Zn4Al12GeN2O27 in P-1, No. 2 | r²SCAN+rVV10 | magnetic moment 0.00 μB/formula unit
Li4NCl in R-3m, No. 166 | r²SCAN+rVV10 | magnetic moment 0.00 μB/formula unit
Ag7TaS6 in Pc, No. 7 | r²SCANh | magnetic moment 0.00 μB/formula unit
Cs2Fe5Sb4 in Cmcm, No. 63 | PBE (remark: another spin order may be lower) | magnetic moment 11.95 μB/formula unit
radium telluride (RaTe) in Fm-3m, No. 225 | PBE | magnetic moment 0.00 μB/formula unit
YMnRuGe2 in F222, No. 22 | r²SCAN (remark: another spin order may be lower) | magnetic moment 2.90 μB/formula unit
MgMn8O13 in R-3, No. 148 | PBE+U (remark: another spin order may be lower) | magnetic moment 32.01 μB/formula unit
Ga12TeS11 in P31m | HSE06+D3 | magnetic moment 0.00 μB/formula unit